DFT results

r²SCAN run on Cs3BiF8 (No. 186) finished: electric field gradient V_zz at Cs = -4.88 ×10²¹ V/m², asymmetry parameter of the electric field gradient at Cs = 0.10, absolute value of eQV_zz/h at the cesium nucleus = 0.405 MHz, highest-frequency Cs NQR line = 0.087 MHz, electric field gradient V_zz at Bi = -5.21 ×10²¹ V/m², asymmetry parameter of the electric field gradient at Bi = 0.00
r²SCAN run on Pu5S6 (No. 12) finished: heat of formation = -2.16 eV per atom
r²SCAN run on MnFe4Ru (No. 216) finished: magnetic moment = 1.22 μB/atom
r²SCAN run on BaAg2Au2 (I4/mmm) finished: computed electronic band gap = 0.00 eV
PBEsol+DMFT at 600 K with a fixed double counting, paramagnetic run on La2Fe4SnGe3 (No. 38), double counting: fixed, bands: pbesol, kelvin: 600 finished: charge gap of the paramagnetic DMFT solution = 0.0 eV, m*/m_DFT from DMFT = 2.09, DMFT electronic specific heat coefficient per formula unit = 61.7 mJ/(mol K²), largest screened local moment along one axis from paramagnetic DMFT = 0.96 μ_B, maximum DMFT instantaneous local moment √⟨m_z²⟩ = 2.00 μ_B
r2SCAN+U run on BiCrTiO6 (P42nm), at 300 K finished: median phonon MFP for thermal transport = 64 nm, median velocity of the phonons responsible for heat conduction = 3.4 km/s, median lifetime of heat-carrying phonons = 17 ps
r²SCAN run on Y2Co3Ga4 (No. 69) finished: yttrium 4d density of states at the Fermi energy per eV per yttrium atom = 0.49, cobalt 3d density of states at the Fermi energy per eV per cobalt atom = 0.65, gallium 4s density of states at the Fermi energy per eV per gallium atom = 0.055, gallium 4p density of states at the Fermi energy per eV per gallium atom = 0.29
r2SCAN with HSE06's shift run on a-B46H29C15N10 (density 2.484 g/cm³) (remark: a learned potential made the glass; this method failed a lab check: refractive index) finished: n (λ = 633 nm) = 2.792